[r2SCAN] YAg6Ge2 (P4/mmm, tetragonal): wavelength of the dip in reflectivity = 420 nm, reflectivity at the dip wavelength = 40 %
[r2SCAN] ScPt2Si3 (C2/m): wavelength of the dip in reflectivity = 720 nm, reflectivity at the dip wavelength = 42 %